| Crystal | Theory | Result |
|---|---|---|
| 2D heterostructure WSTe/Mo0.25W0.75Se2 | r2SCAN+rVV10 | interlayer binding energy 18.3 meV/Å^2; d_interlayer 3.75 angstrom; potential step due to the interface dipole -0.112 eV |
| 2D heterostructure ZrSeS/MoTe2 | r2SCAN+rVV10 | interlayer binding energy 15.68 meV/Å^2; d_interlayer 3.54 angstrom; potential step due to the interface dipole 0.198 eV |
| SnSe2 on HfNBr | r2SCAN+rVV10 | interlayer binding energy 12.96 meV/Å^2; d_interlayer 3.566 angstrom; potential step due to the interface dipole 0.054 eV |
| WSeS on MoSSe | r2SCAN+rVV10 | interlayer binding energy 17.64 meV/Å^2; d_interlayer 3.504 angstrom; potential step due to the interface dipole 0.036 eV |
| WSTe on GeSe | r2SCAN+rVV10 | interlayer binding energy 20.27 meV/Å^2; d_interlayer 3.555 angstrom; potential step due to the interface dipole -0.142 eV |
| 2D heterostructure GeH/Mo0.75W0.25Te2 | r2SCAN+rVV10 | interlayer binding energy 9.88 meV/Å^2; d_interlayer 2.902 angstrom; potential step due to the interface dipole 0.004 eV |
| 2D heterostructure BiOI/GaGeTe | r2SCAN+rVV10 | interlayer binding energy 11.82 meV/Å^2; d_interlayer 3.831 angstrom |
| 2D heterostructure WSeS/HfS2 | r2SCAN+rVV10 | interlayer binding energy 15.62 meV/Å^2; d_interlayer 3.318 angstrom; potential step due to the interface dipole -0.021 eV |